{"formula": "RbInO2", "sg": "P63/mmc", "case": "carriers: electrons", "xc": "PBEsol, with HSE06's band energies", "electron mobility from full matrix elements, along the best axis [cm²/(V s)]": 180, "electron mobility in the basal plane, where the crystal is tetragonal, trigonal or hexagonal [cm²/(V s)]": 180, "electron mobility along c [cm²/(V s)]": 120, "weighted electron mobility, the mobility times the density-of-states mass to the power 3/2 [cm²/(V s)]": 27, "momentum relaxation time of electrons [fs]": 29, "size of the Seebeck coefficient with 10¹⁸ electrons per cm³, by that model [μV/K]": 290}